compound & symmetry & method & result \\
\hline
NiSr2Ge3 & Fmmm & DFT (r2SCAN) & Ni-site Vzz 1.82 ×10²¹ V/m²; EFG asymmetry parameter η at the Ni site 0.47; magnitude of CQ(Ni) 7.14 MHz; highest zero-field quadrupole resonance frequency of the Ni nuclei 3.70 MHz \\
BiRhBaAs & P4/nmm & r2SCAN+rVV10 & Ba-site Vzz -6.54 ×10²¹ V/m²; EFG asymmetry parameter η at the Ba site 0.00; magnitude of CQ(Ba) 37.3 MHz; highest zero-field quadrupole resonance frequency of the Ba nuclei 18.7 MHz; Rh-site Vzz -0.77 ×10²¹ V/m²; EFG asymmetry parameter η at the Rh site 0.00 \\
InZn2Sc & Ama2 & DFT (r2SCAN) & Sc-site Vzz 1.09 ×10²¹ V/m²; EFG asymmetry parameter η at the Sc site 0.96; magnitude of CQ(Sc) 5.80 MHz; highest zero-field quadrupole resonance frequency of the Sc nuclei 1.12 MHz; In-site Vzz -9.17 ×10²¹ V/m²; EFG asymmetry parameter η at the In site 0.90 \\
Ti2Ba2CsF11 & I-4m2 & r2SCAN+U & Cs-site Vzz -8.99 ×10²¹ V/m²; EFG asymmetry parameter η at the Cs site 0.00; magnitude of CQ(Cs) 0.746 MHz; highest zero-field quadrupole resonance frequency of the Cs nuclei 0.160 MHz; Ti-site Vzz 8.91 ×10²¹ V/m²; EFG asymmetry parameter η at the Ti site 0.28 \\
Zr2Sc3 & C2/c & DFT (r2SCAN) & Zr-site Vzz 5.15 ×10²¹ V/m²; EFG asymmetry parameter η at the Zr site 0.37; magnitude of CQ(Zr) 21.9 MHz; highest zero-field quadrupole resonance frequency of the Zr nuclei 6.41 MHz \\
LaAgW2O8 & P-1 & DFT (r2SCAN) & Ag-site Vzz 13.5 ×10²¹ V/m²; EFG asymmetry parameter η at the Ag site 0.82; La-site Vzz 18.4 ×10²¹ V/m²; EFG asymmetry parameter η at the La site 0.51; magnitude of CQ(La) 91.7 MHz; highest zero-field quadrupole resonance frequency of the La nuclei 19.1 MHz \\
CmPoBr & P4/nmm & r2SCAN+rVV10 & Po-site Vzz -18.4 ×10²¹ V/m²; EFG asymmetry parameter η at the Po site 0.00; Br-site Vzz 12.0 ×10²¹ V/m²; EFG asymmetry parameter η at the Br site 0.00; magnitude of CQ(Br) 89.8 MHz; highest zero-field quadrupole resonance frequency of the Br nuclei 44.9 MHz \\
Mo3TlSe3 & P63/m & DFT (r2SCAN) & Tl-site Vzz 3.46 ×10²¹ V/m²; EFG asymmetry parameter η at the Tl site 0.00; Mo-site Vzz -6.52 ×10²¹ V/m²; EFG asymmetry parameter η at the Mo site 0.75; magnitude of CQ(Mo) 3.47 MHz; highest zero-field quadrupole resonance frequency of the Mo nuclei 0.956 MHz \\